First-principles data

According to r2SCAN+rVV10, C<sub>4</sub>H<sub>4</sub>CoN<sub>2</sub>O<sub>6</sub>V<sub>2</sub> [C2/c] has an electron effective mass at 27° from [101] of 6.1 mₑ, an effective mass of electrons along the crystallographic b axis of 7.2 mₑ and an electron effective mass at 8° from [10−1] of 10 mₑ.
At the r²SCAN level, Nb4VMo5 [P4/mmm] (remark: metallic, and in good metals electrons carry most of the heat) shows a bulk modulus divided by modulus of rigidity of 3.23, a longitudinal wave speed c<sub>L</sub> of 5.91 km s⁻¹, a transverse sound velocity of 2.76 km s⁻¹, a Debye sound velocity v<sub>D</sub> of 3.11 km s⁻¹, a Debye temperature T<sub>D</sub> of 366 K and a κ<sub>L</sub>,min of 0.99 W/(m·K).
According to r²SCAN, HfPdGa [P-62c] has a Ga quadrupolar coupling magnitude of 15.4 MHz and a highest ν<sub>NQR</sub>(Ga) of 8.74 MHz.
According to r2SCAN with HSE06 band edges, a F dopant on an O site (F<sub>O</sub>) in KTP-type RbTiO(PO<sub>4</sub>) (Wyckoff 4a (0.22, 0.55, 0.68), at the chemical potential limit that most favors the defect) has an energy of defect formation with the Fermi level at the gap centre of -1.46 eV.